YF3 (Pm-3m) | DFT (r2SCAN) | G 30 GPa | tensile modulus 80 GPa
MgB<sub>7</sub> (magnesium heptaboride) (Imma, No. 74) | DFT (r2SCAN) | G 195 GPa | tensile modulus 436 GPa | Poisson's ratio 0.12 | volumetric mass density 2.64 g/cm3 | incompressibility K 189 GPa | universal anisotropic index 0.15; vs measured: density = 2.59 g/cm³ (MgAlB14 type, powder)
TiNi6Al6 (Immm) | DFT (r2SCAN) | G 92.7 GPa | tensile modulus 234 GPa | Poisson's ratio 0.26 | volumetric mass density 5.65 g/cm3 | incompressibility K 161 GPa | universal anisotropic index 0.35
MnIr<sub>2</sub>Al<sub>4</sub> (Immm, No. 71) | DFT (r2SCAN) | G 95 GPa | tensile modulus 240 GPa
BaPd2Al (R-3m) | DFT (r2SCAN) | G 22.0 GPa | tensile modulus 58.7 GPa | Poisson's ratio 0.33 | volumetric mass density 6.58 g/cm3 | incompressibility K 57.9 GPa | universal anisotropic index 0.27
Ni<sub>2</sub>Cu<sub>3</sub> (P-3m1, No. 164) | DFT (r2SCAN) | G 74 GPa | tensile modulus 195 GPa
BaFe(SO<sub>4</sub>)<sub>2</sub> (P-1, No. 2) | r2SCAN+U | G 29.4 GPa | tensile modulus 71.3 GPa | Poisson's ratio 0.21 | volumetric mass density 3.90 g/cm3 | incompressibility K 40.9 GPa | universal anisotropic index 0.37
SrHg<sub>2</sub>O<sub>2</sub>Cl<sub>2</sub> (P2<sub>1</sub>/c, No. 14) | DFT (r2SCAN) | G 19.0 GPa | tensile modulus 50.1 GPa | Poisson's ratio 0.32 | volumetric mass density 6.80 g/cm3 | incompressibility K 45.2 GPa | universal anisotropic index 0.23
Ba<sub>2</sub>MnZrO<sub>6</sub> (Fm-3m, No. 225) | r2SCAN+U | G 111 GPa | tensile modulus 274 GPa | Poisson's ratio 0.23 | volumetric mass density 6.50 g/cm3 | incompressibility K 170 GPa | universal anisotropic index 0.00
PdRh<sub>2</sub>Te<sub>4</sub> (C2/m, No. 12) | DFT (r2SCAN) | G 30.7 GPa | tensile modulus 81.6 GPa | Poisson's ratio 0.33 | volumetric mass density 8.49 g/cm3 | incompressibility K 77.3 GPa | universal anisotropic index 0.25
Sc<sub>2</sub>Mg<sub>3</sub>Co<sub>2</sub> (Cmmm, No. 65) | DFT (r2SCAN) | G 36.5 GPa | tensile modulus 90.3 GPa | Poisson's ratio 0.24 | volumetric mass density 3.44 g/cm3 | incompressibility K 56.8 GPa | universal anisotropic index 1.3
Sb<sub>2</sub>B<sub>9</sub>N<sub>9</sub> (P321, No. 150) | r2SCAN+rVV10 | G 64 GPa | tensile modulus 157 GPa
Na8SnO6 (P63cm) | DFT (r2SCAN) | G 27 GPa | tensile modulus 70 GPa
Y<sub>6</sub>P<sub>3</sub>TeSe<sub>2</sub> (C2/m, No. 12) | DFT (r2SCAN) | G 53.9 GPa | tensile modulus 133 GPa | Poisson's ratio 0.23 | volumetric mass density 5.19 g/cm3 | incompressibility K 81.7 GPa | universal anisotropic index 0.66
Cr<sub>2</sub>TaSe<sub>6</sub> (C2/m, No. 12) | r2SCAN+rVV10 | G 16.9 GPa | tensile modulus 43.9 GPa | Poisson's ratio 0.30 | volumetric mass density 6.36 g/cm3 | incompressibility K 32.6 GPa | universal anisotropic index 4.8
stannite-type Ag<sub>2</sub>FeSnS<sub>4</sub> | DFT (r2SCAN) | G 17.2 GPa | tensile modulus 47.2 GPa | Poisson's ratio 0.37 | volumetric mass density 4.71 g/cm3 | incompressibility K 61.1 GPa | universal anisotropic index 1.1; vs measured: density = 4.77 g/cm³ (hocartite, tetragonal)